Simulation summary

When Ag3SF [R3] is calculated with r2SCAN, the largest thin-film piezoelectric coefficient e<sub>31</sub>,f is 1.07 C/m2 and the maximum piezoelectric energy-harvesting figure of merit (FOM) is 7.9 GPa.